Calculated properties

Compound, Symmetry, Theory, Result
Cl2Cs2ORb2, I4/mmm, r2SCAN+rVV10, occupation n_5p per Cs atom 5.9; occupied Cs 5p band centre relative to the VBM -9.62 eV; occupation n_4p per Rb atom 6.0; occupied Rb 4p band centre relative to the VBM -11.34 eV; occupation n_2p per O atom 5.5; occupied O 2p band centre relative to the VBM -0.58 eV
Sc5CrRu6, Immm, DFT-r2SCAN, occupation n_3d per Sc atom 1.8; occupied Sc 3d band center relative to the Fermi level -1.95 eV; occupation n_3d per Cr atom 4.9; occupied Cr 3d band center relative to the Fermi level -2.15 eV; occupation n_4d per Ru atom 7.5; occupied Ru 4d band center relative to the Fermi level -1.92 eV
CaCu4Mg8, I4/mmm, DFT-r2SCAN, occupation n_3d per Cu atom 9.8; occupied Cu 3d band center relative to the Fermi level -3.07 eV
F5Ta, Cc, r2SCAN+rVV10, occupation n_5d per Ta atom 2.0; occupied Ta 5d band centre relative to the VBM -3.15 eV; occupation n_2p per F atom 5.5; occupied F 2p band centre relative to the VBM -1.77 eV
Ag2CoS6V2, C2/m, DFT-r2SCAN, occupation n_4d per Ag atom 9.8; occupied Ag 4d band centre relative to the VBM -3.74 eV; occupation n_3d per Co atom 7.6; occupied Co 3d band centre relative to the VBM -1.85 eV; occupation n_3d per V atom 3.7; occupied V 3d band centre relative to the VBM -2.19 eV
C2HoMo, Pnma, DFT-r2SCAN, occupation n_5d per Ho atom 2.1; occupation n_4d per Mo atom 4.8; occupation n_2p per C atom 3.1; occupied C 2p band center relative to the Fermi level -3.42 eV
Ba7Nb6O21, R-3m, DFT-r2SCAN, occupation n_5p per Ba atom 5.9; occupied Ba 5p band center relative to the Fermi level -13.33 eV; occupation n_4d per Nb atom 2.7; occupied Nb 4d band center relative to the Fermi level -5.96 eV; occupation n_2p per O atom 5.0; occupied O 2p band center relative to the Fermi level -4.96 eV
Al5CaCu3, Cmcm, DFT-r2SCAN, occupation n_3d per Cu atom 9.7; occupied Cu 3d band center relative to the Fermi level -3.94 eV; occupation n_3p per Al atom 2.5; occupied Al 3p band center relative to the Fermi level -3.58 eV
NbTa2Ti4, P-1, DFT-r2SCAN, occupation n_3d per Ti atom 2.9; occupied Ti 3d band center relative to the Fermi level -1.15 eV; occupation n_5d per Ta atom 4.1; occupied Ta 5d band center relative to the Fermi level -1.66 eV; occupation n_4d per Nb atom 4.5; occupied Nb 4d band center relative to the Fermi level -1.60 eV
GePt6Rh, Fmmm, DFT-r2SCAN, occupation n_4d per Rh atom 8.3; occupied Rh 4d band center relative to the Fermi level -2.58 eV; occupation n_5d per Pt atom 8.9; occupied Pt 5d band center relative to the Fermi level -3.46 eV; occupation n_4s per Ge atom 1.5; occupied Ge 4s band center relative to the Fermi level -9.34 eV
Ca3Ga8Pd3, Immm, DFT-r2SCAN, occupation n_4d per Pd atom 9.4; occupied Pd 4d band center relative to the Fermi level -3.31 eV; occupation n_4s per Ga atom 1.1; occupied Ga 4s band center relative to the Fermi level -6.62 eV; occupation n_4p per Ga atom 2.4; occupied Ga 4p band center relative to the Fermi level -3.09 eV
C3S2Sc6, C2/m, DFT-r2SCAN, occupation n_3d per Sc atom 1.8; occupied Sc 3d band center relative to the Fermi level -2.93 eV; occupation n_2p per C atom 3.5; occupied C 2p band center relative to the Fermi level -2.30 eV; occupation n_3p per S atom 4.8; occupied S 3p band center relative to the Fermi level -4.80 eV